{"formula": "HfMo2Fe9", "sg": "R-3m", "xc": "r2SCAN", "G-modulus [GPa]": 98.2, "E [GPa]": 250, "transverse contraction ratio": 0.27, "crystallographic density D_x [g/cm³]": 9.15, "B [GPa]": 184, "elastic anisotropy index Aᵁ": 0.07}
{"formula": "CeMn(PO4)2", "sg": "P-3m1", "xc": "r2SCAN+U", "m* of holes parallel to the (001) plane [m_0]": 3.6, "effective mass of holes in the c direction [m_0]": 4.8}
{"formula": "Ag2SrSnCl6", "sg": "R3", "xc": "PBEsol", "computed E_g^dir [eV]": 2.688}
{"formula": "C15H16N2", "sg": "P-1", "xc": "r2SCAN+rVV10", "computed VBM–CBM gap [eV]": 3.0}
{"formula": "Ge(NH2)2F2", "sg": "C2/m", "xc": "r2SCAN+D4", "crystallographic density D_x [g/cm³]": 3.26, "E_hull (compound itself excluded from the hull) [meV atom⁻¹]": -15}
{"formula": "TiMnRuSn", "sg": "I-4m2", "xc": "r2SCAN", "V/N [Å3/atom]": 16}
{"formula": "AgSnF5", "sg": "C2/c", "xc": "r2SCAN", "m_h at 4° to the (100) plane normal [m_0]": 8.4, "hole effective mass along the b axis [m_0]": 18, "m* of holes at 4° from the c-axis [m_0]": 26}
{"formula": "PbSbTe3", "sg": "P21/m", "xc": "LDA", "remark": "without LO-TO splitting", "maximum zone-center phonon frequency (no LO-TO splitting) [cm^-1]": 146}
{"formula": "Mg3SeO6", "sg": "R-3", "xc": "r2SCAN", "V/N [Å3/atom]": 10}
{"formula": "junction between In0.0625Ga0.9375As0.125Sb0.875 and InAs (substrate: InAs(001))", "xc": "HSE06 + spin-orbit coupling", "barrier height for electrons going from In0.0625Ga0.9375As0.125Sb0.875 to InAs [eV]": -0.703, "barrier height for holes going from In0.0625Ga0.9375As0.125Sb0.875 to InAs [eV]": 0.554, "computed bandgap of In0.0625Ga0.9375As0.125Sb0.875 [eV]": 0.449, "computed bandgap of InAs [eV]": 0.300}
{"formula": "SrIr2In2", "sg": "I4/mmm", "case": "(100) surface, 9.0 Å film", "xc": "MVS", "computed VBM–CBM gap [eV]": 0.0}
{"formula": "FrCmSe2", "sg": "R-3m", "xc": "r2SCAN+rVV10", "computed E_g (direct) [eV]": 2.15, "computed band gap including spin-orbit coupling [eV]": 1.91}
{"formula": "SrIrTeO6", "sg": "P-31c", "xc": "r2SCAN", "elastic constant C11 [GPa]": 228, "elastic constant C12 [GPa]": 121, "elastic constant C13 [GPa]": 60.1, "elastic constant C33 [GPa]": 108, "elastic constant C44 [GPa]": 42.4, "elastic constant C15 [GPa]": 14.2}
{"formula": "RbRhPuS3", "sg": "P21/m", "xc": "r2SCAN+rVV10", "d_NN(Rh–S) [Å]": 2.30, "d_NN(Pu–S) [Å]": 2.69, "d_NN(Rb–S) [Å]": 3.33}
{"formula": "Zn4Ga3Al4", "sg": "Amm2", "xc": "r2SCAN", "heat of formation [eV/atom]": 0.1}
{"formula": "junction between β-AlGaO3 and β-Al1.25In0.5Ga0.25O3 (substrate: β-Ga2O3(001))", "xc": "a dielectric-dependent hybrid + spin-orbit coupling", "barrier height for electrons going from β-AlGaO3 to β-Al1.25In0.5Ga0.25O3 [eV]": -0.444, "computed bandgap of β-AlGaO3 [eV]": 6.044, "computed bandgap of β-Al1.25In0.5Ga0.25O3 [eV]": 5.597}